First-principles data

Compound; System; Theory; Remark; Result
amorphous Sc2O3; Zr on Sc's site; hybrid DFT (HSE06); "this method failed its lab check; a learned potential made the glass"; "standard deviation over sites of the transition level above valence band (+1/0) 0.23 eV; standard deviation over sites of the transition level above valence band (0/-1) 0.25 eV"
amorphous Si4O5N2; Hf on Si's site; hybrid DFT (HSE06); "this method failed its lab check in oxides; a learned potential made the glass; HSE06 spreads holes too much in silica"; standard deviation over sites of the transition level above valence band (0/-1) 0.81 eV
amorphous Si33.33O66.67 (at.%); Ce_Si defect; hybrid DFT (HSE06); "this method failed its lab check; a learned potential made the glass; HSE06 spreads holes too much in silica"; "standard deviation over sites of the transition level above valence band (+1/0) 0.44 eV; standard deviation over sites of the transition level above valence band (0/-1) 0.17 eV"